DFT results

hexagonal Mg(10-11) on a cubic RuAl(110) substrate by r2SCAN+rVV10 => work of separation 2.76 J/m2, d_min (film–substrate) 2.59 angstrom, junction contact potential -0.988 eV
tetragonal BaCu2O2(001) on a cubic BeS(110) substrate by r2SCAN+rVV10 => work of separation 1.09 J/m2, d_min (film–substrate) 1.50 angstrom, interface dipole -1.98 eV
monoclinic As2Se3(010) on a hexagonal InN(11-20) substrate by r2SCAN+rVV10 => work of separation 1.00 J/m2, d_min (film–substrate) 1.90 angstrom, interface dipole 0.66 eV
trigonal HfS2(0001) on a rock-salt LiI(111) substrate by r2SCAN+rVV10 => work of separation 0.26 J/m2, d_min (film–substrate) 2.72 angstrom, interface dipole -0.08 eV
cubic InSb(111)A on a palmierite-type Ba3P2O8(0001) substrate by r2SCAN+rVV10 => work of separation 0.47 J/m2, d_min (film–substrate) 2.55 angstrom
Tl(0001) on ThH2-type Pt2Si(100) by r2SCAN+rVV10 => work of separation 1.82 J/m2, work of adhesion W_ad (at most 2γ_metal) 0.94 J/m2, Young–Dupré contact angle 0 deg, equilibrium interfacial distance d_0 2.46 angstrom
fcc Pd(100) on a cubic Ca(100) substrate by r2SCAN+rVV10 => work of separation 3.28 J/m2, d_min (film–substrate) 2.80 angstrom, junction contact potential 2.33 eV
tetragonal Fe2B(101) on a hexagonal NiSb(10-10) substrate by r2SCAN+rVV10 => work of separation 2.25 J/m2, d_min (film–substrate) 1.97 angstrom, junction contact potential -0.537 eV
Pd(001) on molybdenum disilicide-type MoSi2(110) by r2SCAN+rVV10 (remark: this method failed its lab check) => work of separation 4.37 J/m2, work of adhesion W_ad (at most 2γ_metal) 4.20 J/m2, Young–Dupré contact angle 0 deg
In(101) on IrO2(101) (rutile structure) by r2SCAN+rVV10 (remark: this method failed its lab check) => work of separation 2.11 J/m2, work of adhesion W_ad (at most 2γ_metal) 1.03 J/m2, Young–Dupré contact angle 0 deg
TiSi2-type RuAl2(111) on an orthorhombic CsS(011) substrate by r2SCAN+rVV10 => work of separation 0.915 J/m2, d_min (film–substrate) 2.24 angstrom, interface dipole 1.42 eV
rhombohedral Ni3C(10-14) on a cubic TiW(100) [bcc (100)] substrate by r2SCAN+rVV10 => work of separation 5.22 J/m2, d_min (film–substrate) 2.24 angstrom, junction contact potential 0.54 eV
C15 ZrW2(110) on a CrB-type NiB(010) substrate by r2SCAN+rVV10 => work of separation 4.66 J/m2, d_min (film–substrate) 2.15 angstrom, junction contact potential -1.02 eV
hexagonal YCu5(10-10) on a tetragonal Sr4P2O(101) substrate by r2SCAN+rVV10 (remark: this method failed a lab check: work of separation) => work of separation 1.40 J/m2
rhombohedral BiAlO3(11-20) on a tetragonal MgF2(100) substrate by r2SCAN+rVV10 => work of separation 1.59 J/m2, d_min (film–substrate) 1.85 angstrom
Fm-3m Rh2P(100) on Fm-3m TiN(100) by r2SCAN+rVV10 => work of separation 2.90 J/m2, d_min (film–substrate) 2.20 angstrom, junction contact potential 1.96 eV